DFT results

r2SCAN shifted to the HSE06 gap gives AgKC$_2$ (P4/mmm, No. 123) a refractive index at long wavelengths of 1.85, an electronic permittivity of 3.42, a refractive index at 589 nm of 1.93, a birefringence at long wavelengths of 0.421, a birefringence at 589 nm of 0.494 and a Abbe number of 14.
r2SCAN+rVV10 gives MoCs$_2$Se$_4$ (Pnma, No. 62) a rms displacement along one axis at 0 K (Cs) of 0.051 Å, a rms displacement along one axis at 0 K (Mo) of 0.040 Å and a rms displacement along one axis at 0 K (Se) of 0.055 Å.
r2SCAN+rVV10 gives CaTl$_2$RbCl$_5$ (Immm, No. 71) a formation energy of -1.9 eV per atom.
hybrid DFT (HSE06) predicts that Th(SO$_4$)$_2$·9H$_2$O (P2$_1$/m, No. 11) has a theoretical least direct gap of 7.46 eV, a theoretical band gap with spin-orbit coupling of 7.41 eV and a theoretical least direct gap with spin-orbit coupling of 7.41 eV.
HSE06+D3(BJ) predicts that ordered Zr$_{0.5}$Ti$_{0.5}$Te$_2$ (P2/m, No. 10) (+3.6% [010]/[100] shear strain) has an energy relative to the unstrained cell of 3.538 meV/atom and a shear stress of 1.155 GPa.
HSE12s gives IrMoSr (P4/nmm, No. 129) a lowest optical phonon at the zone centre (negative if imaginary) of 85.40 cm⁻¹.
hybrid DFT (HSE06) predicts that Zn on Al's site in amorphous LaAlO3 (mean over sites) (remark: this method missed its lab check; a learned potential made the glass; only 1 of 6 sites gave a value) has a vertical level above valence band (charge -1 to 0) of 0.00 eV and a vertical level below conduction band (charge -1 to 0) of 5.29 eV.
r2SCAN+SOC gives rocksalt tin(II) telluride (remark: The undoped crystal's own electrons and holes change the coefficient by 10 μV/K or more up to 10¹⁸ per cm³ at 300 K, up to 10¹⁹ at 600 K and up to 10²⁰ at 900 K, and the second set's often at heavier doping and lower temperature too. Those values hang on the gap, and on giving electrons and holes the same relaxation time. r2SCAN usually makes a gap too narrow. HSE06 gives these bands a gap of 0.06 eV) a undoped carriers of each sign (300 K) of 4.5e+17 per cm³, a undoped carriers of each sign (600 K) of 6e+18 per cm³ and a undoped carriers of each sign (900 K) of 2.4e+19 per cm³.
DFT (r2SCAN) predicts that BaAgCuF6 (P312) has a nearest neighbours (Cu–F) of 1.91 Å, a nearest neighbours (Ag–F) of 2.35 Å and a nearest neighbours (Ba–F) of 2.62 Å.
hybrid DFT (HSE06) predicts that the (001) facet of Sn$_2$InPd$_8$ (Immm, No. 71) (d$_{slab}$ = 18.2 Å) has a theoretical band gap of 0.0 eV.
r2SCAN+rVV10 gives NiSrBa (P2$_1$/m, No. 11) a volume of 42 Å³ per atom.
DFT (r2SCAN) predicts that In$_6$ScCa$_5$ (Immm, No. 71) has a colour CIELAB (L*) of 82, a colour CIELAB (a*) of 0.00, a colour CIELAB (b*) of 1 and a colour CIELAB (C*) of 1.